DFT results

At the hybrid DFT (HSE06) level, the (010) surface plane of Ca$_{2}$Ir$_{2}$InSn$_{3}$ (Cm) (10.8 Å film) shows an electronic DOS in a window of about ±0.2 eV centered on the Fermi energy of 0.465 states/eV per atom.

According to hybrid DFT (HSE06), PbP (R3m) has an electronic DOS in a window of about ±0.2 eV centered on the Fermi energy of 0.150 states/eV per atom.

At the WC level, La$_{2}$CuSi (Pmmm) shows an electronic DOS in a window of about ±0.2 eV centered on the Fermi energy of 0.789 states/eV per atom.

At the DFT (r2SCAN) level, Sc$_{3}$VFe$_{4}$ (R$\bar{3}$m) (remark: doubtful) shows an electronic DOS in a window of about ±0.2 eV centered on the Fermi energy of 0.909 states/eV per atom, an electron spin polarization in an energy window around E$_{F}$ of -37.98 % and a maximum site-projected spin moment of 2.579 μ_B.

According to vdW-DF, Mg$_{3}$CuAg$_{2}$ (P4/mmm) (on the lattice of Mg3AuAg2) has an electronic DOS in a window of about ±0.2 eV centered on the Fermi energy of 0.318 states/eV per atom.

At the DFT (r2SCAN) level, Y2Ni2Te (P-6m2) shows an electronic DOS in a window of about ±0.2 eV centered on the Fermi energy of 1.090 states/eV per atom, a direction-averaged Drude plasma frequency of 2.887 eV, an in-plane Drude plasma frequency of 3.430 eV, a ρ$_{0λ}$ averaged over transport directions of 17.90 10⁻¹⁶ Ω m², an in-plane ρ$_{0}$ × λ (⊥ c) of 12.91 10⁻¹⁶ Ω m² and a ρ$_{0λ}$ along c of 79.00 10⁻¹⁶ Ω m².

According to hybrid DFT (HSE06), LaCu$_{2}$Ge$_{2}$ (I4/mmm) has an electronic DOS in a window of about ±0.2 eV centered on the Fermi energy of 0.219 states/eV per atom.

According to hybrid DFT (HSE06), Cu$_{2}$STe (R3m) (remark: doubtful: it relaxed to a cell whose proportions differ from the given one's by over 8%) has an electronic DOS in a window of about ±0.2 eV centered on the Fermi energy of 0.500 states/eV per atom and a ⟨v$_{F}$⟩ of 6.612 10⁵ m/s.

According to DFT (r2SCAN), GaBNAs (Pmm2) has an electronic DOS in a window of about ±0.2 eV centered on the Fermi energy of 0.365 states/eV per atom and a ⟨v$_{F}$⟩ of 5.394 10⁵ m/s.

According to DFT (r2SCAN), H-phase Ti$_{2}$AlN (+1.5% biaxial strain in the (11-20) plane, other dimensions held) has an electronic DOS in a window of about ±0.2 eV centered on the Fermi energy of 0.468 states/eV per atom, an elastic strain energy of 7.204 meV atom⁻¹ and a mean in-plane stress (negative in compression) of 5.826 GPa.

At the v2-sregTM level, YCd$_{4}$ (Pmma) shows an electronic DOS in a window of about ±0.2 eV centered on the Fermi energy of 0.481 states/eV per atom.

According to hybrid DFT (HSE06), Cr$_{2}$ZnC (R$\bar{3}$m) has an electronic DOS in a window of about ±0.2 eV centered on the Fermi energy of 0.584 states/eV per atom and a ⟨v$_{F}$⟩ of 3.908 10⁵ m/s.

According to GAM, SnTiTe$_{4}$ (P2/m) has an electronic DOS in a window of about ±0.2 eV centered on the Fermi energy of 0.481 states/eV per atom.

According to DFT-LDA, AgNi$_{2}$Ga (P4/mmm) has an electronic DOS in a window of about ±0.2 eV centered on the Fermi energy of 0.311 states/eV per atom.

According to DFT-LDA, the (110) surface plane of TiFeCuAl (F$\bar{4}$3m) (12.4 Å film) has an electronic DOS in a window of about ±0.2 eV centered on the Fermi energy of 0.856 states/eV per atom.

According to hybrid DFT (HSE06), Ta2CrCo (P4/mmm) has an electronic DOS in a window of about ±0.2 eV centered on the Fermi energy of 0.533 states/eV per atom, a ⟨v$_{F}$⟩ of 4.194 10⁵ m/s, a Hill-averaged shear modulus G$_{H}$ of 90.17 GPa, a Young's modulus (Voigt–Reuss–Hill average) of 240.5 GPa, a C$_{11}$ of 418.2 GPa and a C$_{12}$ of 178.4 GPa.

At the DFT-LDA level, PdAuSb$_{4}$ (P4/mmm) shows an electronic DOS in a window of about ±0.2 eV centered on the Fermi energy of 0.345 states/eV per atom.

According to DFT (PBEsol), CaYCo$_{2}$Ge$_{2}$ (P$\bar{3}$m1) has an electronic DOS in a window of about ±0.2 eV centered on the Fermi energy of 0.817 states/eV per atom, a Hill-averaged shear modulus G$_{H}$ of 34.11 GPa, a Young's modulus (Voigt–Reuss–Hill average) of 90.35 GPa, a C$_{11}$ of 161.3 GPa, a C$_{12}$ of 88.47 GPa and a C$_{13}$ of 70.31 GPa.

According to DFT (r2SCAN), Ti$_{3}$S$_{2}$Se$_{4}$ (P3m1) (+1% biaxial strain in the (0001) plane) has an electronic DOS in a window of about ±0.2 eV centered on the Fermi energy of 0.187 states/eV per atom.

At the DFT (PBEsol) level, RuPtGaAl (F$\bar{4}$3m) shows an electronic DOS in a window of about ±0.2 eV centered on the Fermi energy of 0.371 states/eV per atom, a ⟨v$_{F}$⟩ of 4.289 10⁵ m/s, a Hill-averaged shear modulus G$_{H}$ of 70.57 GPa, a Young's modulus (Voigt–Reuss–Hill average) of 191.1 GPa, a C$_{11}$ of 272.5 GPa and a C$_{12}$ of 190.6 GPa.

According to DFT (PBEsol), Ti$_{2}$Pt (I4/mmm) has an electronic DOS in a window of about ±0.2 eV centered on the Fermi energy of 0.601 states/eV per atom, a ⟨v$_{F}$⟩ of 4.669 10⁵ m/s, a Hill-averaged shear modulus G$_{H}$ of 79.92 GPa, a Young's modulus (Voigt–Reuss–Hill average) of 208.4 GPa, a C$_{11}$ of 260.7 GPa and a C$_{12}$ of 144.4 GPa.

At the HSE06+D3(BJ) level, ZrTaSnS$_{6}$ (Cm) shows an electronic DOS in a window of about ±0.2 eV centered on the Fermi energy of 0.161 states/eV per atom.

According to optB88-vdW, VRe (Pm$\bar{3}$m) has an electronic DOS in a window of about ±0.2 eV centered on the Fermi energy of 0.479 states/eV per atom and a ⟨v$_{F}$⟩ of 5.206 10⁵ m/s.

At the DFT (PBEsol) level, LiAg$_{2}$Si (Fm$\bar{3}$m) shows an electronic DOS in a window of about ±0.2 eV centered on the Fermi energy of 0.237 states/eV per atom, a ⟨v$_{F}$⟩ of 11.12 10⁵ m/s, a direction-averaged Drude plasma frequency of 7.274 eV and a ρ$_{0λ}$ averaged over transport directions of 10.50 10⁻¹⁶ Ω m².

According to OFR2, Ba$_{2}$Cd (I4/mmm) has an electronic DOS in a window of about ±0.2 eV centered on the Fermi energy of 1.046 states/eV per atom and a ⟨v$_{F}$⟩ of 4.051 10⁵ m/s.

At the mBEEF level, Ti$_{4}$AlCN$_{2}$ (P$\bar{6}$m2) shows an electronic DOS in a window of about ±0.2 eV centered on the Fermi energy of 0.392 states/eV per atom.

At the optB86b-vdW level, UPtSn (P$\bar{6}$2m) shows an electronic DOS in a window of about ±0.2 eV centered on the Fermi energy of 2.201 states/eV per atom, an electron spin polarization in an energy window around E$_{F}$ of 69.02 % and a maximum site-projected spin moment of 2.326 μ_B.

According to HISS, the (101) surface plane of Sc$_{3}$Ru$_{2}$Al (P4/mmm) (9.2 Å film) has an electronic DOS in a window of about ±0.2 eV centered on the Fermi energy of 0.494 states/eV per atom.

According to DFT (PBEsol), SrAuSn (P4/nmm) (on the lattice of SrRhSn) (remark: doubtful: the average over energy may be far from the value at the Fermi level itself, and can even change the other way) has an electronic DOS in a window of about ±0.2 eV centered on the Fermi energy of 0.639 states/eV per atom.

At the DFT (PBEsol) level, La₂TbAg (I4/mmm) shows an electronic DOS in a window of about ±0.2 eV centered on the Fermi energy of 3.015 states/eV per atom, an electron spin polarization in an energy window around E$_{F}$ of -56.02 % and a maximum site-projected spin moment of 5.885 μ_B.

According to DFT (PBEsol), In$_{3}$GaNAs$_{3}$ (R3m) has an electronic DOS in a window of about ±0.2 eV centered on the Fermi energy of 0.134 states/eV per atom.

According to DFT (r2SCAN), In$_{5}$N$_{4}$P (R3m) (-2.25% uniaxial strain along [0001]) has an electronic DOS in a window of about ±0.2 eV centered on the Fermi energy of 0.066 states/eV per atom, an elastic strain energy of 4.993 meV atom⁻¹ and an axial stress under uniaxial loading (tensile positive) of -3.999 GPa.